DFT results

crystal, space group, system, functional, remark, result
Si7C, P-43m, electrons, r²SCAN + spin-orbit coupling, "The undoped crystal's own electrons and holes change the coefficient by 10 μV/K or more up to 10¹⁹ per cm³ at 300 K, up to 10²⁰ at 600 K and up to 10²⁰ at 900 K, and the second set's often at heavier doping and lower temperature too. Those values, of which some even have their sign reversed, hang on the overlap, and on giving electrons and holes the same relaxation time. r2SCAN can close a real gap. HSE06 gives these bands a gap of 0.20 eV", Seebeck coefficient at 900 K (doping 1e+18 per cm³) 53 μV/K; Seebeck coefficient at 900 K (doping 1e+19 per cm³) 47 μV/K; Seebeck coefficient at 900 K (doping 1e+20 per cm³) -15 μV/K; Seebeck coefficient at 900 K (doping 1e+21 per cm³) -78 μV/K
BaAs3, C2/m, electron transport, r²SCAN + spin-orbit coupling, "The undoped crystal's own electrons and holes change the coefficient by 10 μV/K or more up to 10²⁰ per cm³ at 300 K, up to 10²⁰ at 600 K and up to 10²⁰ at 900 K, and the second set's often at heavier doping and lower temperature too. Those values, of which some even have their sign reversed, hang on the overlap, and on giving electrons and holes the same relaxation time. r2SCAN can close a real gap", Seebeck coefficient at 900 K (doping 1e+18 per cm³) -15 μV/K; Seebeck coefficient at 900 K (doping 1e+19 per cm³) -18 μV/K; Seebeck coefficient at 900 K (doping 1e+20 per cm³) -46 μV/K; Seebeck coefficient at 900 K (doping 1e+21 per cm³) -90 μV/K
Ca4LaO(BO3)3, Cm, holes, r²SCAN + spin-orbit coupling, -, Seebeck coefficient at 900 K (doping 1e+18 per cm³) 749 μV/K; Seebeck coefficient at 900 K (doping 1e+19 per cm³) 550 μV/K; Seebeck coefficient at 900 K (doping 1e+20 per cm³) 353 μV/K; Seebeck coefficient at 900 K (doping 1e+21 per cm³) 161 μV/K
HP2-SiS2, -, electron transport, r²SCAN + spin-orbit coupling, -, Seebeck coefficient at 900 K (doping 1e+18 per cm³) -656 μV/K; Seebeck coefficient at 900 K (doping 1e+19 per cm³) -458 μV/K; Seebeck coefficient at 900 K (doping 1e+20 per cm³) -262 μV/K; Seebeck coefficient at 900 K (doping 1e+21 per cm³) -86 μV/K
K2Ag4S3, C2/m, electrons, r²SCAN + spin-orbit coupling, "The undoped crystal's own electrons and holes change the coefficient by 10 μV/K or more up to 10¹⁸ per cm³ at 600 K and up to 10¹⁹ at 900 K, and the second set's often at heavier doping and lower temperature too. Those values hang on the gap, and on giving electrons and holes the same relaxation time. r2SCAN usually makes a gap too narrow. HSE06 gives these bands a gap of 0.88 eV", Seebeck coefficient at 900 K (doping 1e+19 per cm³) -167 μV/K; Seebeck coefficient at 900 K (doping 1e+20 per cm³) -143 μV/K; Seebeck coefficient at 900 K (doping 1e+21 per cm³) -34 μV/K
B2 HfRu, Pm-3m, electrons, r²SCAN + spin-orbit coupling, "The undoped crystal's own electrons and holes change the coefficient by 10 μV/K or more up to 10²¹ per cm³ at 300 K, up to 10²¹ at 600 K and up to 10²¹ at 900 K, and the second set's often at heavier doping and lower temperature too. Those values, of which some even have their sign reversed, hang on the overlap, and on giving electrons and holes the same relaxation time", Seebeck coefficient at 900 K (doping 1e+18 per cm³) 10 μV/K; Seebeck coefficient at 900 K (doping 1e+19 per cm³) 10 μV/K; Seebeck coefficient at 900 K (doping 1e+20 per cm³) 10 μV/K; Seebeck coefficient at 900 K (doping 1e+21 per cm³) 3 μV/K
CuLi3O3, P4_2/mnm, p-type transport, r²SCAN + spin-orbit coupling, "The undoped crystal's own electrons and holes change the coefficient by 10 μV/K or more up to 10¹⁸ per cm³ at 900 K, and the second set's often at heavier doping and lower temperature too. Those values hang on the gap, and on giving electrons and holes the same relaxation time. r2SCAN usually makes a gap too narrow; The holes are so heavy that they may hop rather than move in bands, which the calculation assumes", Seebeck coefficient at 900 K (doping 1e+18 per cm³) 785 μV/K; Seebeck coefficient at 900 K (doping 1e+19 per cm³) 750 μV/K; Seebeck coefficient at 900 K (doping 1e+20 per cm³) 553 μV/K; Seebeck coefficient at 900 K (doping 1e+21 per cm³) 356 μV/K
chalcopyrite MgSnAs2, I-42d, holes, r²SCAN + spin-orbit coupling, "The undoped crystal's own electrons and holes change the coefficient by 10 μV/K or more up to 10¹⁸ per cm³ at 900 K, and the second set's often at heavier doping and lower temperature too. Those values hang on the gap, and on giving electrons and holes the same relaxation time. r2SCAN usually makes a gap too narrow. HSE06 gives these bands a gap of 1.25 eV", Seebeck coefficient at 900 K (doping 1e+18 per cm³) 653 μV/K; Seebeck coefficient at 900 K (doping 1e+19 per cm³) 475 μV/K; Seebeck coefficient at 900 K (doping 1e+20 per cm³) 285 μV/K; Seebeck coefficient at 900 K (doping 1e+21 per cm³) 129 μV/K
beta-K2Te2, -, p-type transport, HSE06 + spin-orbit coupling, -, Seebeck coefficient at 900 K (doping 1e+18 per cm³) 596 μV/K; Seebeck coefficient at 900 K (doping 1e+19 per cm³) 403 μV/K; Seebeck coefficient at 900 K (doping 1e+20 per cm³) 216 μV/K
Hf7ZrO16, I-4m2, holes, r²SCAN + spin-orbit coupling, -, Seebeck coefficient at 900 K (doping 1e+18 per cm³) 901 μV/K; Seebeck coefficient at 900 K (doping 1e+19 per cm³) 703 μV/K; Seebeck coefficient at 900 K (doping 1e+20 per cm³) 505 μV/K; Seebeck coefficient at 900 K (doping 1e+21 per cm³) 307 μV/K
TiO2, Pnma, p-type transport, r²SCAN + spin-orbit coupling, -, Seebeck coefficient at 900 K (doping 1e+18 per cm³) 858 μV/K; Seebeck coefficient at 900 K (doping 1e+19 per cm³) 660 μV/K; Seebeck coefficient at 900 K (doping 1e+20 per cm³) 462 μV/K; Seebeck coefficient at 900 K (doping 1e+21 per cm³) 265 μV/K
SrSb2F12, P-1, electron transport, r²SCAN + spin-orbit coupling, -, Seebeck coefficient at 900 K (doping 1e+18 per cm³) -603 μV/K; Seebeck coefficient at 900 K (doping 1e+19 per cm³) -406 μV/K; Seebeck coefficient at 900 K (doping 1e+20 per cm³) -215 μV/K; Seebeck coefficient at 900 K (doping 1e+21 per cm³) -63 μV/K
Cs2PoBr6, Fm-3m, holes, HSE06 + spin-orbit coupling, -, Seebeck coefficient at 900 K (doping 1e+18 per cm³) 758 μV/K; Seebeck coefficient at 900 K (doping 1e+19 per cm³) 560 μV/K; Seebeck coefficient at 900 K (doping 1e+20 per cm³) 361 μV/K; Seebeck coefficient at 900 K (doping 1e+21 per cm³) 155 μV/K
Mg3LaSb3, R-3, electron transport, r²SCAN + spin-orbit coupling, "The undoped crystal's own electrons and holes change the coefficient by 10 μV/K or more up to 10¹⁸ per cm³ at 900 K, and the second set's often at heavier doping and lower temperature too. Those values hang on the gap, and on giving electrons and holes the same relaxation time. r2SCAN usually makes a gap too narrow. HSE06 gives these bands a gap of 0.97 eV", Seebeck coefficient at 900 K (doping 1e+18 per cm³) -427 μV/K; Seebeck coefficient at 900 K (doping 1e+19 per cm³) -517 μV/K; Seebeck coefficient at 900 K (doping 1e+20 per cm³) -324 μV/K; Seebeck coefficient at 900 K (doping 1e+21 per cm³) -131 μV/K
InPt2Hf2Sb, I-42d, electron transport, r²SCAN + spin-orbit coupling, "The undoped crystal's own electrons and holes change the coefficient by 10 μV/K or more up to 10¹⁸ per cm³ at 900 K, and the second set's often at heavier doping and lower temperature too. Those values hang on the gap, and on giving electrons and holes the same relaxation time. HSE06 gives these bands a gap of 1.10 eV", Seebeck coefficient at 900 K (doping 1e+18 per cm³) -355 μV/K; Seebeck coefficient at 900 K (doping 1e+19 per cm³) -510 μV/K; Seebeck coefficient at 900 K (doping 1e+20 per cm³) -322 μV/K; Seebeck coefficient at 900 K (doping 1e+21 per cm³) -140 μV/K
AlIn3F6, Fmmm, electron transport, r²SCAN + spin-orbit coupling, -, Seebeck coefficient at 900 K (doping 1e+18 per cm³) -686 μV/K; Seebeck coefficient at 900 K (doping 1e+19 per cm³) -494 μV/K; Seebeck coefficient at 900 K (doping 1e+20 per cm³) -297 μV/K; Seebeck coefficient at 900 K (doping 1e+21 per cm³) -110 μV/K